## KOsH2Cl8 [P-1, no. 2]
r2SCAN+rVV10 results
unsigned on-site spin magnetic moment (Os, w/ SOC): 1.54 μB

## EuAg2SnS4 [I222, no. 23]
DFT-r2SCAN results
unsigned on-site spin magnetic moment (Eu, w/ SOC): 6.87 μB

## Zr2Co2Au [P4/mbm]
DFT-r2SCAN results
unsigned on-site spin magnetic moment (Co, w/ SOC): 1.25 μB

## NaGdTe4 [P4/nbm, no. 125]
r2SCAN+rVV10 results
unsigned on-site spin magnetic moment (Gd, w/ SOC): 7.04 μB

## VCoPt [Cmcm]
DFT-r2SCAN results
unsigned on-site spin magnetic moment (V, w/ SOC): 1.32 μB
unsigned on-site spin magnetic moment (Co, w/ SOC): 1.74 μB

## KRhU2S4 [Cmcm, no. 63]
DFT-r2SCAN results
unsigned on-site spin magnetic moment (Rh, w/ SOC): 0.13 μB
unsigned on-site spin magnetic moment (U, w/ SOC): 1.99 μB
net spin moment with SOC: 4.40 μB per formula unit

## TaFe2Pt9 [P4/mmm, no. 123]
DFT-r2SCAN results
unsigned on-site spin magnetic moment (Fe, w/ SOC): 3.60 μB

## CaTiSb3 [Pbcm, no. 57]
r2SCAN+rVV10 results
unsigned on-site spin magnetic moment (Ti, w/ SOC): 0.15 μB
net spin moment with SOC: 0.22 μB per formula unit

## EuBi(PO4)2 [I-4m2, no. 119]
DFT-r2SCAN results
unsigned on-site spin magnetic moment (Eu, w/ SOC): 5.94 μB
net spin moment with SOC: 5.98 μB per formula unit

## Ca2MnNpO6 [R-3, no. 148]
r2SCAN+U results
unsigned on-site spin magnetic moment (Mn, w/ SOC): 4.07 μB
unsigned on-site spin magnetic moment (Np, w/ SOC): 1.21 μB
net spin moment with SOC: 5.92 μB per formula unit

## Hf2VTe4 [C2/m, no. 12]
r2SCAN+rVV10 results
unsigned on-site spin magnetic moment (V, w/ SOC): 2.32 μB

## AgUCl6 [C2/m, no. 12]
r2SCAN+rVV10 results
unsigned on-site spin magnetic moment (U, w/ SOC): 1.01 μB

## WCoPt14 [P4/mmm, no. 123]
DFT-r2SCAN results
unsigned on-site spin magnetic moment (Co, w/ SOC): 2.32 μB

## Co2Ir [Immm, no. 71]
DFT-r2SCAN results
unsigned on-site spin magnetic moment (Co, w/ SOC): 2.09 μB
unsigned on-site spin magnetic moment (Ir, w/ SOC): 0.83 μB
net spin moment with SOC: 4.81 μB per formula unit

## LiUI4 [C2/m]
r2SCAN+rVV10 results
unsigned on-site spin magnetic moment (U, w/ SOC): 2.70 μB

## Li2LaNpO2Se2 [P4mm, no. 99]
DFT-r2SCAN results
unsigned on-site spin magnetic moment (Np, w/ SOC): 3.18 μB

## In2U3Se6 [C2/m, no. 12]
r2SCAN+rVV10 results
unsigned on-site spin magnetic moment (U, w/ SOC): 2.27 μB

## CrHfNbO6 [P42nm, no. 102]
r2SCAN+U results
unsigned on-site spin magnetic moment (Cr, w/ SOC): 2.44 μB

## TaMnSi [Amm2, no. 38]
DFT-r2SCAN results
unsigned on-site spin magnetic moment (Mn, w/ SOC): 2.55 μB

## Li2BiPuO6 [R-3, no. 148]
r2SCAN+U results
unsigned on-site spin magnetic moment (Pu, w/ SOC): 1.20 μB

## Cs2URu3O12 [R-3m, no. 166]
DFT-r2SCAN results
unsigned on-site spin magnetic moment (Ru, w/ SOC): 1.09 μB

## Rb2CoNpO6 [I4/mmm]
r2SCAN+U results
unsigned on-site spin magnetic moment (Co, w/ SOC): 1.76 μB

## HfMn2Pt5 [I4/mmm, no. 139]
DFT-r2SCAN results
unsigned on-site spin magnetic moment (Mn, w/ SOC): 3.96 μB

## TlCa3Fe2O8 [Pmm2, no. 25]
r2SCAN+U results
unsigned on-site spin magnetic moment (Fe, w/ SOC): 3.58 μB